{"compound": "TaNbIrPd", "space_group": "Pmmm, #47", "method": "r2SCAN", "R(450 nm) [%]": 58, "R(550 nm) [%]": 63, "R(633 nm) [%]": 62, "R(650 nm) [%]": 60}
{"compound": "CSnPb2", "space_group": "Pmn2_1, #31", "method": "rev-vdW-DF2", "DOS within ~0.4 eV of E_F [states/eV per atom]": 0.428}
{"compound": "Cs3RhO3", "space_group": "Cmcm, #63", "method": "r²SCAN+rVV10", "mass-specific isochoric heat capacity at 298 K [J/(g K)]": 0.281}
{"compound": "ScSn2", "space_group": "I4_1/amd, #141", "system": "(101) surface, Sc-terminated, with Sn, Sn, Sc and Sn beneath", "method": "r2SCAN", "E_vac − E_F [eV]": 3.83}